Task: estimate the r2SCAN meta-GGA result for Hf₂Zr₃In₃ in Immm, orthorhombic.
Answer: 450 nm reflectance 49 %, 550 nm reflectance 52 %, 633 nm reflectance 55 % and 650 nm reflectance 55 %

Task: estimate the r2SCAN meta-GGA result for V₆FeRh in Cmmm, orthorhombic.
Answer: Fe magnetic moment 1.87 μ_B and Rh magnetic moment 0.21 μ_B